Computed values

r2SCAN meta-GGA predicts that Sn2FeTi6 in P-62m has a net spin moment (with spin-orbit coupling) of 0.25 μB per formula unit. r2SCAN meta-GGA gives SnNaK2F8 in P2/m a net spin moment (with spin-orbit coupling) of 1.00 μB per formula unit. r²SCAN+rVV10 gives La8Sb3P3 in C2 a net spin moment (with spin-orbit coupling) of 0.68 μB per formula unit. r2SCAN meta-GGA predicts that VTa2B4 in Immm has a net spin moment (with spin-orbit coupling) of 0.07 μB per formula unit. r2SCAN meta-GGA gives Ga2La5Te in I4/mcm a net spin moment (with spin-orbit coupling) of 1.57 μB per formula unit. r2SCAN meta-GGA predicts that Sc6Sb2P in P-62m has a net spin moment (with spin-orbit coupling) of 2.11 μB per formula unit. r2SCAN meta-GGA predicts that Ru8Zn2Bi6O27 in C2 has a net spin moment (with spin-orbit coupling) of 0.16 μB per formula unit.